First-principles data

r2SCAN+rVV10 predicts that Ag2Cl13 (P-1) has a zz component of the Ag electric-field-gradient tensor in its principal axis system of -5.51 ×10²¹ V/m² and an EFG asymmetry (Ag) of 0.39.

GFN1-xTB (tight binding) gives In3BAs4 (Pmm2) a cell volume per atom of 22.9 Å^3/atom.

hybrid DFT (HSE06) predicts that PdCaP2O7 (Imma) has an optical dielectric constant of 3.11, an optical refractive index of 1.76, an optical anisotropy Δn of 0.062, a reflectivity below the band gap of 0.076 and a high-frequency polarizability α∞ of 13.6 Å³ per formula unit.

r2SCAN with spin–orbit coupling predicts that electron carriers in WBa2S5 (I4mm) (remark: The undoped crystal's own electrons and holes change the coefficient by 10 μV/K or more up to 10¹⁸ per cm³ at 600 K and up to 10¹⁹ at 900 K, and the second set's often at heavier doping and lower temperature too. Those values hang on the gap, and on giving electrons and holes the same relaxation time. r2SCAN usually makes a gap too narrow. HSE06 gives these bands a gap of 1.20 eV) has a maximum PF/τ at 300 K of 4.7 ×10¹⁰ W/(m K² s), a maximum PF/τ at 600 K of 12 ×10¹⁰ W/(m K² s) and a maximum PF/τ at 900 K of 20 ×10¹⁰ W/(m K² s).

DFT (r2SCAN) gives In5MnCa (P4/mmm) a magnetic polarization J of 0.24 T and a P(EF) of -7 %.

r2SCAN+rVV10 with HSE06 band edges gives Fm-3m La(111) on P63mc ZnS(10-10) [4H polytype] (remark: this method failed a lab check: a barrier's change between two metals on one substrate) an electron barrier height of 0.72 eV and a hole barrier height of 2.72 eV.

r2SCAN+rVV10 with HSE06 band edges predicts that interstitial Pt in Rb2Pt3S4 (Fmmm) has a photoluminescence linewidth at 300 K for recombination of a conduction-band electron with the defect in charge state +1 of 0.27 eV.

DFT (r2SCAN) predicts that AgSO3F (P21) (remark: signs depend on the cell's orientation) has a piezoelectric stress coefficient e34 of -0.13 C/m² and a piezoelectric stress coefficient e36 of 0.01 C/m².

DFT (r2SCAN) predicts that PmNd2Li3Se6 (C2/m) (remark: 4f levels left out) has an E above hull of 0.0 meV/atom and a density of 5.17 g/cm³.

v2-sregTM predicts that a barium atom occupying a potassium lattice site (Ba_K) (12-fold site) in CrK3O8 (I-42m) (1-in-6 replacement) has a total spin moment per cell of 3 μ_B and a largest single-site spin moment (m_max) of 1.558 μ_B.

DFT (r2SCAN) gives neutral antisite boron on the gallium sublattice (B_Ga) (site 1 of 3) in Al2Ga3BAs6 (P3m1) (48-site supercell, all Δμ = 0 relative to the elemental phases) a formation energy of 1.61 eV.

r2SCAN+rVV10 predicts that orthorhombic AlO2H(100) covered by β′-TaRu(110) (remark: this method failed a lab check: work of separation) has an ideal work of separation of 1.29 J/m².